Task: estimate the HSE06, on the structure from r2SCAN+rVV10, of the electrons alone, at long wavelengths result for MoWTiO8 (P21, #4).
Answer: birefringence in HSE06 0.168 and refractive index in HSE06 2.330

Q: What does r2SCAN with HSE06 band edges give for HfZn2 on 6H-SiC(0001) (remark: this method failed its lab check)?
A: The electron barrier is 0.89 eV and the hole barrier is 2.01 eV.

Q: What does r2SCAN+rVV10 give for BaCuSn2Se4 (Cmcm)?
A: The electrons per atom (filled shells, Sn 5p) is 1.8, the electrons per atom (filled shells, Se 4p) is 4.8 and the band centre from the Fermi level (filled shells, Se 4p) is -2.97 eV.

Task: estimate the r2SCAN+rVV10 result for C4H14Br4N2Pd (P21/c).
Answer: mean Bader charge (N) -1.12 e, mean Bader charge (H) 0.23 e, mean Bader charge (Pd) 0.48 e, mean Bader charge (C) 0.15 e and mean Bader charge (Br) -0.50 e

Q: What does DFT (r2SCAN) give for Sc4SbTe4 (C2/m, #12)?
A: The formation energy is -1.37 eV/atom.

Q: What does DFT (r2SCAN) give for Ga3YCaO7 (Cmm2, #35)?
A: The electrons per atom (filled shells, Y 4d) is 1.1, the band centre from the valence band top (filled shells, Y 4d) is -2.22 eV, the electrons per atom (filled shells, Ga 4s) is 0.5, the band centre from the valence band top (filled shells, Ga 4s) is -4.98 eV, the electrons per atom (filled shells, Ga 4p) is 0.8 and the band centre from the valence band top (filled shells, Ga 4p) is -2.93 eV.

Task: estimate the r2SCAN+rVV10 with HSE06 band edges result for kesterite Cu2ZnSnS4(100) covered by tetragonal HfO2(100).
Answer: valence offset (film less substrate) -2.86 eV and conduction offset (film less substrate) 2.12 eV

Task: estimate the DFT (r2SCAN) result for Pt4TiMg3 (P4/mmm, #123).
Answer: colour CIELAB (L*) 82, colour CIELAB (a*) 3, colour CIELAB (b*) 3 and colour CIELAB (C*) 4